{"compound": "KAg3Mn(CN)6", "space_group": "P312, #149", "method": "r²SCAN", "isochoric heat capacity C_V at T = 50 K [J/(mol K)]": 112, "isochoric heat capacity C_V at T = 100 K [J/(mol K)]": 202, "isochoric heat capacity C_V at T = 200 K [J/(mol K)]": 301, "isochoric heat capacity C_V at T = 298 K [J/(mol K)]": 337, "isochoric heat capacity C_V at T = 600 K [J/(mol K)]": 371, "isochoric heat capacity C_V at T = 1000 K [J/(mol K)]": 393}
{"compound": "Mg2Sn2As3P", "space_group": "C2, #5", "method": "r2SCAN+rVV10", "isochoric heat capacity C_V at T = 50 K [J/(mol K)]": 57.6, "isochoric heat capacity C_V at T = 100 K [J/(mol K)]": 113.6, "isochoric heat capacity C_V at T = 200 K [J/(mol K)]": 167.2, "isochoric heat capacity C_V at T = 298 K [J/(mol K)]": 183.2, "isochoric heat capacity C_V at T = 600 K [J/(mol K)]": 195.2, "isochoric heat capacity C_V at T = 1000 K [J/(mol K)]": 197.6}
{"compound": "K2B2Se7", "space_group": "C2/c, #15", "method": "r2SCAN+rVV10", "isochoric heat capacity C_V at T = 50 K [J/(mol K)]": 94, "isochoric heat capacity C_V at T = 100 K [J/(mol K)]": 164, "isochoric heat capacity C_V at T = 200 K [J/(mol K)]": 217, "isochoric heat capacity C_V at T = 298 K [J/(mol K)]": 241, "isochoric heat capacity C_V at T = 600 K [J/(mol K)]": 264, "isochoric heat capacity C_V at T = 1000 K [J/(mol K)]": 271}
{"compound": "CuPdO2", "space_group": "Pmna", "method": "r²SCAN", "isochoric heat capacity C_V at T = 50 K [J/(mol K)]": 12.4, "isochoric heat capacity C_V at T = 100 K [J/(mol K)]": 32.4, "isochoric heat capacity C_V at T = 200 K [J/(mol K)]": 60.8, "isochoric heat capacity C_V at T = 298 K [J/(mol K)]": 76.8, "isochoric heat capacity C_V at T = 600 K [J/(mol K)]": 92.8, "isochoric heat capacity C_V at T = 1000 K [J/(mol K)]": 97.2}